{"formula": "NbMo4Pt2Cu", "sg": "#115", "xc": "MACE-MPA-0 (machine-learned potential)", "remark": "without LO-TO splitting", "highest zone-center phonon frequency [cm⁻¹]": 252}
{"formula": "MgZrIrCo", "sg": "#216", "case": "-1.5% (110) biaxial strain", "xc": "HSE06", "remark": "without LO-TO splitting", "highest zone-center phonon frequency [cm⁻¹]": 334}